DFT-PBE gives skutterudite LaRu4P12 a unit cell volume (34 atoms) of 533.1 Å³.
r²SCAN+rVV10 gives CoNiSi4 (R-3m) a cell volume V (hexagonal axes) of 226.5 Å³, a number of atoms in the cell of 18 and a volume per atom of 12.59 Å³.
WC predicts that galena (PbS) (Fm-3m) has a unit cell volume (Z = 4) of 205.0 Å³.
BEEF-vdW predicts that LaAu2Ge2 (I4/mmm) has a unit cell volume (10 atoms) of 219.0 Å³ and a volume per atom of 21.90 Å³.
DFT (LDA) gives rhombohedral graphite (C) (R-3m) a unit cell volume (hexagonal axes, 6 atoms) of 51.44 Å³.
rSCAN predicts that tetragonal BaC2 (I4/mmm) has a unit cell volume (6 atoms) of 139.7 Å³ and a volume per atom of 23.28 Å³.
DFT-PBEsol predicts that MgCdSi2Sb3As (P1) has a volume of the unit cell (8 atoms) of 224.6 Å³ and a volume per atom of 28.07 Å³.
SevenNet-l3i5 (machine-learned potential) predicts that WRh3 (P63/mmc) has a conventional cell volume of 116.1 Å³ and a number of atoms in the cell of 8.